r²SCAN+rVV10 predicts that a W(110)/ScPO₄(100) (zircon type) stack has a spacing of 2.09 Å. r²SCAN predicts that Pd8CuIn2 [C2/m] has a plasma frequency of 4.53 eV, a rms Fermi velocity of 5.65 ×10⁵ m/s, a resistivity times mean free path of 15.0 ×10⁻¹⁶ Ω m², a lowest plasma frequency of 3.98 eV, a highest plasma frequency of 5.06 eV and a resistivity times mean free path along best axis of 13.2 ×10⁻¹⁶ Ω m². r²SCAN+rVV10 predicts that hexagonal C(0001) on Ba₃P₂O₈(0001) (remark: this method failed a lab check: work of separation) has a work of separation of 0.343 J/m². r²SCAN+D3(BJ) gives BSi₂As [I4̄2d] (+1.5% biaxial strain in the (001) plane, other dimensions held) a calculated smallest direct gap of 0.272 eV. r²SCAN predicts that Sr₃Pd₃Cu₂ [Cmcm] has a mean Bader basin volume (Sr) of 19.7 Å³, a mean Bader basin volume (Pd) of 28.3 Å³ and a mean Bader basin volume (Cu) of 19.1 Å³. r²SCAN+rVV10 predicts that InSb(110) on TiS₃(101̄) has a work of separation of 0.386 J/m², a shortest distance across of 2.65 Å and an interface dipole of -0.471 eV. GGA-PBEsol gives Ti₃Cr₂C₂N₃ [I4mm] (at 8 GPa) a change in volume of -2.812 %. r²SCAN predicts that a (0001)-oriented surface of TiV₂Au₂C₂ [R3̄m] (remark: on (0001), next to Au) has a barrier to splitting gaseous H2O in r2SCAN of 1.65 eV, a barrier to splitting adsorbed H2O in r2SCAN of 1.89 eV and a transition-state energy for splitting H2O in r2SCAN of 1.65 eV. r²SCAN+rVV10 gives a (331̄)-oriented surface of MgCd₂Te₃ [Cc] (top layer MgCd₂Te₃, then MgCd₂Te₃, from the bulk band edges) a surface electron affinity of 4.0 eV. PBEsol+DMFT gives L12 TaRh3 [Pm-3m] (-2.4% uniaxial strain along [110]) a largest lasting moment of a d shell in the paramagnet of 0.058 μB, a largest instantaneous moment of a d shell of 1.262 μB and a mass enhancement of the quasiparticles of 1.129. r²SCAN gives the (110) surface of Ag3(NO3)2(N3) [Cmc21] (ending in O over O, N (out of AgNO), AgO (out of AgNO) and AgNO2) a surface energy of 0.3 J/m². MACE-MPA-0 (machine-learned potential) predicts that Mg₂Pd₂Al [Immm] has a lowest optical phonon at the zone centre (negative if imaginary) of 71.86 cm⁻¹.